β-K2SO4-type Rb2CoCl4; r²SCAN+U+rVV10 and HSE06; static relative permittivity 7.9
MgCd3Zn2Se6 (space group P1); DFT-PBEsol (remark: doubtful); static relative permittivity 10.2
SrNiTeO6 (space group P312); r²SCAN+U; static relative permittivity 9.9
BaSrBi2S5 (space group Cm); DFT-r2SCAN; static relative permittivity 52.1
Zr2Pd2InSb (space group I-42d); DFT-r2SCAN; static relative permittivity 23.8
Cs2NaAl3F12 (space group R-3m); DFT-r2SCAN; static relative permittivity 7.0
Ag3IrF7 (space group Cm); PBEsol+U; static relative permittivity 9.9
SrCa5Se6 (space group C2/m); r²SCAN and r²SCAN+rVV10; static relative permittivity 10.8
Ca2CrZrO6 (space group P2_1/c); r²SCAN+U and HSE06; static relative permittivity 37.2
Ba2CuTeO6 (space group P-1); r²SCAN and HSE06; static relative permittivity 15.7
LiTa3O8 (space group C2/c); DFT-r2SCAN; static relative permittivity 26.7
ordered Rb0.5K0.5ZnF3 (space group Fm-3m); DFT-PBEsol; static relative permittivity 9.1
AlVO4 (space group P2/c); DFT-r2SCAN; static relative permittivity 31.7
Na2CdBr4 (space group Cmmm); r²SCAN+D4; static relative permittivity 6.0
LaInO3 (space group P6_3/mmc), uniaxial [11-20] strain of -1%; DFT-r2SCAN; static relative permittivity 19.2 [observed: unstrained LaInO3 (perovskite, Pnma): static permittivity = 39]
half-Heusler LiAlSi; DFT-r2SCAN; static relative permittivity 16.6